## amorphous Zn52Ge28W20 oxide
r²SCAN+rVV10 results
remark: a learned potential made the glass
material density: 5.58 g/cm³

## PtCrHf2 (space group P4/mmm, #123)
r²SCAN results
shear modulus μ: 66.7 GPa
Young's modulus of elasticity: 176 GPa
Poisson's ratio σ: 0.32
D_calc: 14.5 g/cm³
hydrostatic bulk modulus: 163 GPa
universal anisotropy index (5G_V/GR + KV/KR − 6): 0.11

## Ti3GeO (space group Pm-3m, #221)
r²SCAN results
remark: doubtful
volume: 13.8 Å³ per atom

## ZnCo4Y (space group F-43m, #216)
r²SCAN+SOC results
orbital moment μL of Y for spins parallel to the a axis: -0.009 Bohr magnetons
orbital moment μL of Co for spins parallel to the a axis: 0.088 Bohr magnetons

## Bi3SnZnLa2 (space group P-4m2, #115)
r²SCAN+rVV10 results
imaginary dielectric function ε2 (interband only) at 0.5 eV: 64
imaginary dielectric function ε2 (interband only) at 0.75 eV: 33
imaginary dielectric function ε2 (interband only) at 1 eV: 22
imaginary dielectric function ε2 (interband only) at 1.25 eV: 13
imaginary dielectric function ε2 (interband only) at 1.5 eV: 11
imaginary dielectric function ε2 (interband only) at 2 eV: 14

## ordered CsPbI0.75Cl2.25 (space group Pm, #6), ε_biax = +3% in the (100) plane
M05-2X results
computed bandgap energy: 5.84 eV

## CaMg3Cu2 (space group P6/mmm)
r²SCAN results
volume: 20.6 Å³ per atom

## TaN (10-10) [P-6m2]/Ba2SnO4 (001) Schottky contact
r²SCAN+rVV10 with HSE06 band edges results
remark: this method failed a lab check: a barrier's change between two metals on one substrate
n-SBH: 1.35 eV
p-SBH: 3.07 eV

## FeNi8S8 (space group Fm-3m, #225)
r²SCAN results
mean Bader atomic volume of nickel: 11.0 Å^3
mean Bader atomic volume of iron: 10.7 Å^3
mean Bader atomic volume of sulfur: 18.8 Å^3

## SnZnRu (space group I4/mmm, #139)
HSE06 results
computed bandgap energy: 0.00 eV

## glassy Ta0.71Si0.24Ga0.05O2.33
r²SCAN+rVV10 results
remark: a learned potential made the glass
average BEC of Ga: 3.20 e
average BEC of O: -2.24 e
average BEC of Si: 3.97 e
average BEC of Ta: 5.77 e

## CrP (space group P-6m2)
r²SCAN results
product of resistivity and electron mean free path along the least favourable axis: 12.0 ×10⁻¹⁶ Ω m²

## PtV3N (space group Pm-3m, #221)
revTPSS results
average DOS within approximately ±0.2 eV of the Fermi level: 0.903 states/eV per atom

## orthorhombic CrNdO3
r²SCAN+U results
remark: 4f moments left out
total magnetic moment per atom: 0.00 Bohr magnetons per atom

## Ga2ZrSc2 (space group P4/mbm, #127)
PET-OMAD-S (machine-learned potential) results
second-order elastic constant C44: 59.39 GPa
polycrystalline Poisson's ratio ν (Hill average): 0.287
longitudinal sound speed in the polycrystalline material: 4.882 km/s
transverse wave speed cT in a polycrystalline solid: 2.670 km/s
Debye characteristic temperature from elastic data: 329.8 K

## PtAs2 (space group Pa-3)
rev-vdW-DF2 results
rigidity modulus μ of the isotropic aggregate: 86.3 GPa
effective isotropic Young modulus Y: 215 GPa
effective isotropic Poisson ratio: 0.245
second-order elastic constant C11: 300 GPa
second-order elastic constant C12: 61.2 GPa
second-order elastic constant C13: 61.2 GPa

## Rb2Sn2SbAs (space group P3m1)
r²SCAN+rVV10 results
E_hull: 13 meV per atom
E_coh per atom: 2.86 eV per atom
D_calc: 4.71 g/cm³
formation energy per atom including spin-orbit coupling: -0.446 eV per atom

## Ag2SeO3 (space group P2_1/c, #14), F_O defect, 4e site (0.31, 0.22, 0.81), in equilibrium with the decomposition products of the host
r²SCAN with HSE06 band edges results
formation energy ΔEf with the Fermi level at the center of the bandgap: 0.78 eV

## wolframite-type TaScO4, holes in the valence band
r²SCAN+SOC results
thermopower at 900 K for a doping level of 1e+18 cm⁻³: 884 μV/K
thermopower at 900 K for a doping level of 1e+19 cm⁻³: 685 μV/K
thermopower at 900 K for a doping level of 1e+20 cm⁻³: 487 μV/K
thermopower at 900 K for a doping level of 1e+21 cm⁻³: 290 μV/K

## CaLa2Te4 (space group I-42d)
r²SCAN+rVV10 results
band gap pressure coefficient: -38.7 meV/GPa
computed band gap volume deformation potential: 1.88 eV
computed aV (lowest direct gap): 1.46 eV
hydrostatic bulk modulus: 48.5 GPa

## Al4Co5Ge (space group P4/mmm, #123)
r²SCAN results
D_calc: 6.86 g/cm³
formation energy with respect to competing phases: 37 meV per atom
E_coh per atom: 4.60 eV per atom
N(EF): 0.26 per eV per atom

## Cu2CeRbP2 (space group P-3m1, #164)
r²SCAN results
computed bandgap energy: 0.00 eV

## ordered Ga0.5Al0.5P0.5As0.5 (space group P3m1, #156), ε_biax = +1.5% in the (0001) plane
WC results
volume: 22.4 Å³ per atom

## ordered In0.25Ga0.75Sb0.75As0.25 (space group Pmm2, #25)
MACE-MPA-0 (machine-learned potential) results
volume: 29.7 Å³ per atom